Compound & Symmetry & System & Theory & Result \\
\hline
botallackite (copper oxychloride) & - & at T = 300 K & r2SCAN+rVV10 & frequency at 50% cumulative lattice thermal conductivity for 100 nm grains 75 1/cm; frequency at 90% cumulative lattice thermal conductivity for 100 nm grains 205 1/cm \\
tetragonal Mg$_{2}$Cs$_{3}$Cl$_{7}$ & I4/mmm & at T = 300 K & r2SCAN+rVV10 & frequency at 50% cumulative lattice thermal conductivity for 100 nm grains 49 1/cm; frequency at 90% cumulative lattice thermal conductivity for 100 nm grains 214 1/cm \\
hexagonal AlMnY$_{3}$S$_{7}$ & P6$_{3}$ & at T = 600 K & DFT-r2SCAN & frequency at 50% cumulative lattice thermal conductivity for 100 nm grains 45 1/cm; frequency at 90% cumulative lattice thermal conductivity for 100 nm grains 120 1/cm \\
orthorhombic InScTe$_{3}$ & Cmc2$_{1}$ & at T = 300 K & r2SCAN+rVV10 & frequency at 50% cumulative lattice thermal conductivity for 100 nm grains 38 1/cm; frequency at 90% cumulative lattice thermal conductivity for 100 nm grains 78 1/cm \\
beta-Y2NCl3 & C2/m & at 300 K & DFT-r2SCAN & frequency at 50% cumulative lattice thermal conductivity for 100 nm grains 68 1/cm; frequency at 90% cumulative lattice thermal conductivity for 100 nm grains 184 1/cm \\
triclinic BaCoS$_{2}$O$_{8}$ & P$\bar{1}$ & at T = 300 K & r2SCAN+U & frequency at 90% cumulative lattice thermal conductivity for 100 nm grains 264 1/cm \\
FeVSbO6 & P42nm & at 600 K & r2SCAN+U & frequency at 50% cumulative lattice thermal conductivity for 100 nm grains 113 1/cm; frequency at 90% cumulative lattice thermal conductivity for 100 nm grains 296 1/cm \\
trigonal PtNa$_{2}$C$_{2}$ & P$\bar{3}$m1 & at T = 300 K & DFT-r2SCAN & frequency at 50% cumulative lattice thermal conductivity for 100 nm grains 83 1/cm; frequency at 90% cumulative lattice thermal conductivity for 100 nm grains 589 1/cm \\
tetragonal Ru-1212 & P4/mbm & at T = 300 K & DFT-r2SCAN & frequency at 50% cumulative lattice thermal conductivity for 100 nm grains 105 1/cm; frequency at 90% cumulative lattice thermal conductivity for 100 nm grains 446 1/cm \\
orthorhombic UCrSe$_{3}$ & Pnma & at T = 300 K & DFT-r2SCAN & frequency at 50% cumulative lattice thermal conductivity for 100 nm grains 41 1/cm; frequency at 90% cumulative lattice thermal conductivity for 100 nm grains 129 1/cm \\
monoclinic AgYTeSe & P2$_{1}$ & at T = 300 K & r2SCAN+rVV10 & frequency at 50% cumulative lattice thermal conductivity for 100 nm grains 34 1/cm; frequency at 90% cumulative lattice thermal conductivity for 100 nm grains 144 1/cm \\
Ba2TmInSe5 & Cmc21, no. 36 & temperature: 300 K & r2SCAN+rVV10 & frequency at 50% cumulative lattice thermal conductivity for 100 nm grains 43 1/cm; frequency at 90% cumulative lattice thermal conductivity for 100 nm grains 104 1/cm \\
monoclinic Al$_{2}$Ag$_{2}$TeS$_{3}$ & C2 & at T = 300 K & DFT-r2SCAN & frequency at 50% cumulative lattice thermal conductivity for 100 nm grains 38 1/cm; frequency at 90% cumulative lattice thermal conductivity for 100 nm grains 368 1/cm \\
monoclinic ZrHfCa$_{2}$N$_{4}$ & P2/m & at T = 300 K & DFT-r2SCAN & frequency at 50% cumulative lattice thermal conductivity for 100 nm grains 153 1/cm; frequency at 90% cumulative lattice thermal conductivity for 100 nm grains 344 1/cm \\
Sr2Ga2S5 & Pbca & at 600 K & DFT-r2SCAN & frequency at 50% cumulative lattice thermal conductivity for 100 nm grains 35 1/cm; frequency at 90% cumulative lattice thermal conductivity for 100 nm grains 88 1/cm \\
orthorhombic Fe$_{2}$CsSe$_{3}$ & Cmcm & at T = 300 K & r2SCAN+rVV10 & frequency at 50% cumulative lattice thermal conductivity for 100 nm grains 46 1/cm; frequency at 90% cumulative lattice thermal conductivity for 100 nm grains 191 1/cm \\